First-principles data

- Ca$_{5}$LaCu$_{16}$Al$_{7}$ (space group I4mm, #107): r2SCAN volume of the conventional unit cell (58 atoms) 955.8 Å³, volume per atom 16.48 Å³
- TiSi (titanium monosilicide) (space group P4/mmm, #123): GAM volume of the conventional unit cell (Z = 1) 26.38 Å³
- zinc blende boron antimonide: PBE volume of the conventional unit cell 146.7 Å³, number of atoms in the cell 8
- SrLiP (space group P$\bar{6}$m2, #187): HSE12 volume of the conventional unit cell (3 atoms) 66.85 Å³
- WCo$_{2}$ (space group Cmcm, #63): MS-B86bl volume of the conventional unit cell 142.2 Å³, number of atoms in the cell 12
- Cu$_{2}$CdGeS$_{2}$Se$_{2}$ (space group Fmm2, #42): PBEsol volume of the conventional unit cell 669.4 Å³, number of formula units Z 4
- Y$_{4}$InSeS$_{2}$ (space group I$\bar{4}$m2, #119): r2SCAN+D3(BJ) volume of the conventional unit cell (16 atoms) 380.4 Å³, volume per atom 23.77 Å³
- Ag$_{2}$SnSb (space group R$\bar{3}$m, #166): r2SCAN (remark: doubtful: it relaxed to a cell whose proportions differ from the given one's by over 8%) volume of the conventional unit cell (hexagonal axes) 281.5 Å³, number of atoms in the cell 12
- CsB2C6 (space group Amm2): PBE volume of the conventional unit cell 281.6 Å³, number of atoms in the cell 18
- Mg$_{4}$Te$_{7}$O (space group R3, #146): LDA volume of the conventional unit cell (hexagonal axes, 36 atoms) 912.7 Å³
- TaRe$_{2}$MoP$_{4}$ (space group P3m1, #156): mBEEF volume of the conventional unit cell (8 atoms) 113.9 Å³
- AuAlS$_{2}$ (space group R$\bar{3}$m, #166): r2SCAN+rVV10 volume of the conventional unit cell (hexagonal axes) 229.2 Å³, number of atoms in the cell 12
- CrRhPtPd (space group P4mm, #99): HSE06 volume of the conventional unit cell 57.27 Å³, number of formula units Z 1
- NiMnS$_{2}$ (space group P$\bar{1}$, #2): r2SCAN+rVV10 volume of the conventional unit cell 145.9 Å³, number of atoms in the cell 8
- CaPdPb (space group P-62m): PBE volume of the conventional unit cell 216.0 Å³, number of formula units Z 3, volume per atom 24.00 Å³
- Hf2RhAl3 (space group R-3m): r2SCAN+rVV10 volume of the conventional unit cell (hexagonal axes, 18 atoms) 297.5 Å³
- BaSb$_{2}$O$_{6}$ (barium antimonate) (space group P$\bar{3}$1m, #162): LDA volume of the conventional unit cell (Z = 1) 140.9 Å³, volume per atom 15.65 Å³
- AcInOSe$_{2}$ (space group P4/nmm, #129): PBEsol volume of the conventional unit cell 236.2 Å³, number of atoms in the cell 10
- GdAsO4 (space group I41/amd): PET-OMat-S (machine-learned potential) volume of the conventional unit cell 337.3 Å³, number of formula units Z 4, volume per atom 14.05 Å³
- NiO (nickel(II) oxide) (space group P6$_{3}$/mmc, #194): PBE (remark: doubtful) volume of the conventional unit cell (Z = 2) 43.31 Å³, volume per atom 10.83 Å³
- Ta2Nb3HfC6 (space group P3m1): MACE-MPA-0 (machine-learned potential) volume of the conventional unit cell 137.9 Å³, number of atoms in the cell 12
- LaYPt2 (space group Amm2): r2SCAN+SOC volume of the conventional unit cell (8 atoms) 189.0 Å³
- Li$_{4}$CaP$_{2}$ (space group R$\bar{3}$m, #166): r2SCAN volume of the conventional unit cell (hexagonal axes) 347.8 Å³, number of formula units Z 3
- CuSbOS (space group Pmn21): HSE06 volume of the conventional unit cell (Z = 2) 126.6 Å³